Calculated properties

- Sc2IrPd (space group P4/mmm): r2SCAN permittivity at 633 nm (ε1) -3.6, permittivity at 633 nm (ε2) 11
- SrMg2Zn2In2 (space group R-3m): r2SCAN permittivity at 633 nm (ε1) 4.0, permittivity at 633 nm (ε2) 31
- HfRhP (space group Pnma, no. 62): r2SCAN permittivity at 633 nm (ε1) 11, permittivity at 633 nm (ε2) 24
- Ti3Pt7 (space group C2/m): r2SCAN permittivity at 633 nm (ε1) 16, permittivity at 633 nm (ε2) 33
- InGa3Bi (space group C2/m): r2SCAN permittivity at 633 nm (ε1) -34, permittivity at 633 nm (ε2) 27
- Ta2Ga3Al4 (space group C2/m, no. 12): r2SCAN permittivity at 633 nm (ε1) 17, permittivity at 633 nm (ε2) 28
- SrPt3Sn2 (space group P6/mmm, no. 191): r2SCAN permittivity at 633 nm (ε1) -7.2, permittivity at 633 nm (ε2) 13
- Ti3TaNi2 (space group P4/mmm): r2SCAN permittivity at 633 nm (ε1) -4.9, permittivity at 633 nm (ε2) 16
- CuInTiSe2S (space group Cmcm, no. 63): r2SCAN permittivity at 633 nm (ε1) 2.7, permittivity at 633 nm (ε2) 15
- Y8GaSe4S3 (space group R-3m, no. 166): r2SCAN permittivity at 633 nm (ε1) -2.3, permittivity at 633 nm (ε2) 6.2
- Y2PCl2 (space group P-3m1, no. 164): r2SCAN+rVV10 permittivity at 633 nm (ε1) 5.0, permittivity at 633 nm (ε2) 0.29
- Sm3GaC (space group Pm-3m, no. 221): r2SCAN permittivity at 633 nm (ε1) 7.7, permittivity at 633 nm (ε2) 21
- In4BiTe2 (space group C2/m, no. 12): r2SCAN+rVV10 permittivity at 633 nm (ε1) 1.7, permittivity at 633 nm (ε2) 15
- LaTeS (space group P4/nmm): r2SCAN+rVV10 permittivity at 633 nm (ε1) 0.31, permittivity at 633 nm (ε2) 3.5
- BaPtSn2Ge (space group I4mm, no. 107): r2SCAN permittivity at 633 nm (ε1) 3.5, permittivity at 633 nm (ε2) 22
- Hf2Ni3CuIn2 (space group P3m1, no. 156): r2SCAN permittivity at 633 nm (ε1) 9.0, permittivity at 633 nm (ε2) 12
- CaPdBi2 (space group Cmcm): r2SCAN+rVV10 permittivity at 633 nm (ε1) -1.6, permittivity at 633 nm (ε2) 15
- MgIrPdAl (space group F-43m, no. 216): r2SCAN permittivity at 633 nm (ε1) -8.9, permittivity at 633 nm (ε2) 13
- LaYAu2 (space group P4/mmm, no. 123): r2SCAN permittivity at 633 nm (ε1) -3.5, permittivity at 633 nm (ε2) 13
- Sc4O3N (space group Pm-3m, no. 221): r2SCAN permittivity at 633 nm (ε1) -8.9, permittivity at 633 nm (ε2) 1.4
- Pt6AgIn8 (space group R-3): r2SCAN permittivity at 633 nm (ε1) -2.2, permittivity at 633 nm (ε2) 23
- Ca2Cu3Ga5 (space group Ibam): r2SCAN permittivity at 633 nm (ε1) -9.8, permittivity at 633 nm (ε2) 18
- RhAu3Zn7 (space group Cmcm, no. 63): r2SCAN permittivity at 633 nm (ε1) -14, permittivity at 633 nm (ε2) 15
- BaAg4Sn6 (space group P-6m2, no. 187): r2SCAN permittivity at 633 nm (ε1) -17, permittivity at 633 nm (ε2) 20
- Ca2MgNi3Ge4 (space group P-4m2, no. 115): r2SCAN permittivity at 633 nm (ε1) -6.4, permittivity at 633 nm (ε2) 12
- Mo2Rh6Pt (space group C2/m): r2SCAN permittivity at 633 nm (ε1) -13, permittivity at 633 nm (ε2) 51
- HfSiS (space group P4/nmm, no. 129): r2SCAN permittivity at 633 nm (ε1) 8.4, permittivity at 633 nm (ε2) 12
- Lu2Ni2In (space group Cmmm, no. 65): r2SCAN permittivity at 633 nm (ε1) -6.0, permittivity at 633 nm (ε2) 15
- Ba3Ag2Zn2Sb4 (space group P-3m1, no. 164): r2SCAN+rVV10 permittivity at 633 nm (ε1) 17, permittivity at 633 nm (ε2) 19
- RuPd7 (space group Fm-3m): r2SCAN permittivity at 633 nm (ε1) -20, permittivity at 633 nm (ε2) 21
- YPt5 (space group Cmmm): r2SCAN permittivity at 633 nm (ε1) -2.2, permittivity at 633 nm (ε2) 23
- Pr3Os (space group Pnma, no. 62): r2SCAN permittivity at 633 nm (ε1) 0.09, permittivity at 633 nm (ε2) 24